BeCo2Si [Fm-3m] by PBEsol → conventional cell volume (Z = 4) 149.4 Å³
monoclinic Ge7PbSiSn [Cm, #8] by r²SCAN+SOC → conventional cell volume 503.8 Å³, number of formula units Z 2
rhombohedral AlAsGaSb [R3m, #160] by r2SCAN → conventional cell volume (hexagonal axes, 12 atoms) 313.5 Å³
monoclinic Pt2S7SeSn2 [Cm, #8] by PBE+D3(BJ) → conventional cell volume 505.0 Å³, number of atoms in the cell 24